Simulation summary

PdTa (P4/mmm) | r2SCAN+rVV10 | volume of the conventional unit cell 31.77 Å³ | number of formula units Z 1